r²SCAN+rVV10 run on AgLa2KTe4 (P21/c) finished: mean atomic volume = 35.9 Å³/atom
r2SCAN meta-GGA run on ZnCo2Zr2 (Immm) finished: electric field gradient Vzz at Zr = 1.97 ×10²¹ V/m², zirconium electric field gradient (EFG) asymmetry parameter = 0.39, magnitude of the Zr quadrupole coupling constant = 8.38 MHz, frequency of the uppermost Zr NQR line = 2.44 MHz, electric field gradient Vzz at Co = -0.92 ×10²¹ V/m², cobalt electric field gradient (EFG) asymmetry parameter = 0.94
r²SCAN+rVV10 run on single-layer PbI2 contacted by Au(110) finished: work of separation without relaxation = 0.460 J/m², interface distance d = 2.68 Å, work function Φ of the contact = 5.05 eV, vacuum-level shift ΔE_vac upon sheet adsorption = -0.716 eV
r2SCAN meta-GGA run on ReCa3N3 (Cmcm), (010)-oriented surface finished: γ_surf = 0.78 J/m²
r2SCAN meta-GGA run on Al2NiZr6 (P-62m), (11-20)-oriented surface, 2 Zr termination above NiAl2 finished: WF = 3.49 eV
r²SCAN+rVV10 run on melt-quenched amorphous 63.7Y2O3·13.3Al2O3·23HfO2 (remark: a learned potential made the glass) finished: specific mass = 5.60 g cm⁻³
r2SCAN meta-GGA run on CaHfS3O12 (R3c) finished: highest polar longitudinal optical phonon frequency = 1327 cm^-1
r2SCAN meta-GGA run on Mg2MoB6 (P6/mmm) finished: mean Bader charge on magnesium atoms = 1.69 e, mean Bader charge on molybdenum atoms = 1.00 e, mean Bader charge on boron atoms = -0.73 e
r2SCAN meta-GGA run on CaYAlO4 (I4mm) finished: electric field gradient Vzz at Ca = -3.13 ×10²¹ V/m², calcium electric field gradient (EFG) asymmetry parameter = 0.00, magnitude of the Ca quadrupole coupling constant = 3.09 MHz, frequency of the uppermost Ca NQR line = 0.661 MHz, electric field gradient Vzz at Y = -9.73 ×10²¹ V/m², yttrium electric field gradient (EFG) asymmetry parameter = 0.00
r²SCAN+rVV10 run on Cs2RbScBi2 (Ibam) finished: effective hole mass along the crystallographic c axis = 0.34 m0, hole effective mass along a = 0.80 m0, m*h,b = 9.3 m0
r2SCAN meta-GGA run on NiGeO3 (R-3) finished: mean atomic volume = 9.6 Å³/atom
r2SCAN meta-GGA run on Al11ZnTi4 (P4mm) (remark: metallic, and in good metals electrons carry most of the heat) finished: bulk/shear modulus ratio = 1.26, longitudinal sound velocity vL = 7.99 km s⁻¹, transverse elastic wave velocity vt = 4.97 km s⁻¹, Debye-averaged speed of sound = 5.47 km s⁻¹, Debye temperature = 654 K, κ_min = 1.6 W m-1 K-1
r²SCAN with HSE06 band edges run on double perovskite YBa2SbO6, Si_Sb (remark: further charges may be stable) finished: unpaired electron count at charge 0 = 1, unpaired electron count at charge -1 = 0.00
r2SCAN meta-GGA run on Ir2In2Ga (Immm) finished: DOS(EF) (with SOC) = 0.35 per eV per atom
HSE06 hybrid DFT run on La3PuO7 (Cmcm) finished: theoretical smallest direct gap = 3.05 eV
r2SCAN meta-GGA run on Cl as an interstitial at the interface of TiN(111) on 4H-SiC(0001), 3.05×10¹⁴ per cm² (remark: the cell has a built-in field; a lone dopant may differ; an idealized interface; this method failed its lab check on Si and Ge) finished: barrier height for electrons (ΦB,n) = 0.63 eV, valence-band Schottky barrier = 1.97 eV
r2SCAN meta-GGA run on Ga2MnTi5 (I4/mmm) finished: ratio of absorption cross-section to particle volume for a small sphere suspended in water at wavelengths of 400 to 700 nm = 12 μm²/μm³, ratio of absorption cross-section to particle volume for a small sphere suspended in water at wavelengths of 700 to 1350 nm = 4.3 μm²/μm³
r²SCAN+rVV10 run on Pm-3m TaIr3(110) on P42/mnm Ti2N(111) finished: ideal work of separation = 5.71 J/m², closest atomic contact across the interface = 2.13 Å, ΔΦ (TaIr3 relative to Ti2N) = 0.19 eV
r2SCAN meta-GGA run on AlKTe2 (I4/mcm), (110)-oriented surface (remark: may be polar) finished: γ_surf = 0.76 J/m²
r2SCAN meta-GGA run on YGeO3 (P41212), without spin polarization finished: theoretical smallest direct gap = 4.04 eV
DFT (PBEsol) run on L21 InCu2Ho, Mn_Cu, 1-in-16 replacement finished: total magnetic moment per cell = 33.63 Bohr magnetons, largest on-site spin moment = 3.691 Bohr magnetons
r²SCAN with spin–orbit coupling run on C15H15NO6S (P-1) finished: r2SCAN Eg w/ SOC = 2.65 eV
r²SCAN+rVV10 shifted to the HSE06 gap run on C6H10O5 (C2) finished: refractive index at 589 nm for light polarized along b = 1.57, index of refraction at 16° to the a-axis for a wavelength of 589 nm = 1.58, principal index of refraction at λ = 589 nm with vibration direction 19° from c = 1.65
r2SCAN meta-GGA run on Al3Nb3C (Fd-3m) finished: imaginary part of the interband dielectric function at 0.5 eV = 43, imaginary part of the interband dielectric function at 0.75 eV = 40, imaginary part of the interband dielectric function at 1 eV = 40, imaginary part of the interband dielectric function at 1.25 eV = 42, imaginary part of the interband dielectric function at 1.5 eV = 26, imaginary part of the interband dielectric function at 2 eV = 22
r²SCAN+rVV10 run on La3P2 (R-3m) finished: La 5d contribution to N(EF) in states per eV per La atom = 0.47, La 4f contribution to N(EF) in states per eV per La atom = 0.052, P 3p contribution to N(EF) in states per eV per P atom = 0.057
r²SCAN with HSE06 band edges run on W2Zn2SrBa3O12 (R3m), Vac_Sr (remark: further charges may be stable) finished: ZPL energy for electron capture by the +2 charge state = 3.30 eV
DFT (PBEsol) run on Sc3C (P63/mcm) finished: mean atomic volume = 19.9 Å³/atom
r2SCAN meta-GGA run on InAgCaF6 (P42nm) finished: VB1–VB2 splitting = 0.00 eV
HSE06 hybrid DFT run on Ni3Mn2CrP6O24 (P1) finished: theoretical band gap = 0.42 eV
r²SCAN shifted to the HSE06 gap run on MnY4OS6 (P63mc) finished: static index of refraction (electronic only) = 2.50, high-frequency dielectric constant = 6.23, index of refraction at 589 nm = 2.62, birefringence in the long-wavelength limit = 0.051, birefringence (λ = 589 nm) = 0.068, Abbe number (νd) = 16
r2SCAN meta-GGA run on AgCuSb (I4/mmm) finished: electric field gradient Vzz at Sb = -3.91 ×10²¹ V/m², antimony electric field gradient (EFG) asymmetry parameter = 0.00, magnitude of the Sb quadrupole coupling constant = 51.4 MHz, frequency of the uppermost Sb NQR line = 15.4 MHz
MS-B86bl run on Ga2Ag2LaSr (P-3m1) finished: mean atomic volume = 25.5 Å³/atom